Computed values

We ran HSE06 + spin-orbit coupling on valence-band holes in monazite-type calcium selenate (remark: The holes are so heavy that they may hop rather than move in bands, which the calculation assumes) and found that its maximum S²σ/τ at 300 K is 8.5 ×10¹⁰ W/(m K² s), its maximum S²σ/τ at 600 K is 11 ×10¹⁰ W/(m K² s) and its maximum S²σ/τ at 900 K is 11 ×10¹⁰ W/(m K² s). We ran r2SCAN+rVV10 on tetragonal AgSeTe2 (space group #107) and found that its 450 nm reflectance is 77 %, its 550 nm reflectance is 70 %, its 633 nm reflectance is 77 % and its 650 nm reflectance is 78 %. We ran r2SCAN+rVV10 on tetragonal TiGa3(001)/cubic PbSe(100) and found that its shortest interatomic distance across the interface is 2.51 Å. When monoclinic Se8V3W (space group #8) is calculated with r2SCAN+rVV10, the V-projected ⟨ω_ph⟩ is 257 cm-1, the W-projected ⟨ω_ph⟩ is 148 cm-1 and the Se-projected ⟨ω_ph⟩ is 172 cm-1. When valence-band holes in stannite copper cadmium germanium sulfide is calculated with r2SCAN + spin-orbit coupling (remark: The undoped crystal's own electrons and holes change the coefficient by 10 μV/K or more up to 10¹⁹ per cm³ at 900 K, and the second set's often at heavier doping and lower temperature too. Those values hang on the gap, and on giving electrons and holes the same relaxation time. r2SCAN usually makes a gap too narrow. HSE06 gives these bands a gap of 1.60 eV), the thermopower at 900 K for a doping level of 1e+18 cm⁻³ is 61 uV/K, the thermopower at 900 K for a doping level of 1e+19 cm⁻³ is 547 uV/K, the thermopower at 900 K for a doping level of 1e+20 cm⁻³ is 374 uV/K and the thermopower at 900 K for a doping level of 1e+21 cm⁻³ is 188 uV/K. We ran GGA-PBEsol on cubic ordered Sn0.5Ge2.5N4 (space group #216) ((001) plane strained biaxially by -1.6%) and found that its V/N is 10.4 Å³ per atom. We ran r²SCAN on tetragonal CaPd3Sc2 (space group #123) and found that its bulk elastic modulus is 88 GPa. We ran r2SCAN+rVV10 on the (100) surface of Ca3AlN3 (space group P21/c) and found that its surface energy per unit area is 1.18 J m-2.